Within DFT (r2SCAN), a dilute Si solute in Ti3Cu3O (Fd-3m) (remark: it replaces Cu) is found to have a solution energy E_sol at solute saturation of 0.11 eV and a misfit volume ΔV of -0.9 Å³ per solute atom. Within DFT (r2SCAN), a dilute V solute in ZrCu4Ag (F-43m) (remark: it replaces Ag) is found to have a solution energy E_sol at solute saturation of 0.18 eV, a misfit volume ΔV of 0.3 Å³ per solute atom and a solute magnetic moment of 2.6 μ_B. A dilute Ga solute in Ni3PdSi4 (P21/m) was studied in DFT (r2SCAN) (remark: it replaces Si), where its solution energy E_sol at solute saturation equals 0.10 eV and its misfit volume ΔV equals 1.7 Å³ per solute atom. Within DFT (r2SCAN), the dilute limit of Sn doping in orthorhombic Co3B (Pnma) (remark: it replaces Co) is found to have a solution energy E_sol at solute saturation of 1.79 eV and a misfit volume ΔV of 8.3 Å³ per solute atom. Within DFT (r2SCAN), the dilute limit of Sn doping in L10 MnGa (P4/mmm) (remark: it replaces Ga) is found to have a solution energy E_sol at solute saturation of 0.48 eV and a misfit volume ΔV of 8.9 Å³ per solute atom. The dilute limit of Mo doping in hexagonal Pd2Si was studied in DFT (r2SCAN) (remark: it replaces Pd), where its solution energy E_sol at solute saturation equals 1.27 eV and its misfit volume ΔV equals 1.7 Å³ per solute atom. Within DFT (r2SCAN), the dilute limit of S doping in osbornite (TiN) (remark: it replaces N) is found to have a solution energy E_sol at solute saturation of 2.58 eV and a misfit volume ΔV of 11.2 Å³ per solute atom. Within DFT (r2SCAN), a dilute Si solute in orthorhombic NiGe (Pnma) (remark: it replaces Ge) is found to have a solution energy E_sol at solute saturation of 0.18 eV and a misfit volume ΔV of -2.7 Å³ per solute atom. The dilute limit of Si doping in L12 Mn3Ir was studied in DFT (r2SCAN) (remark: it replaces Mn), where its solution energy E_sol at solute saturation equals 0.51 eV and its misfit volume ΔV equals -2.8 Å³ per solute atom. The dilute limit of Cu doping in tetragonal V8N (P42/mnm) was studied in DFT (r2SCAN) (remark: it replaces V), where its solution energy E_sol at solute saturation equals 0.62 eV and its misfit volume ΔV equals -1.6 Å³ per solute atom.